Calculated properties

formula & space group & method & E$_{form}$ [eV per atom] \\
\hline
tetragonal Au$_4$SnSb & P4/mmm, tetragonal & PET-OMat-S (machine-learned potential) & -0.04 \\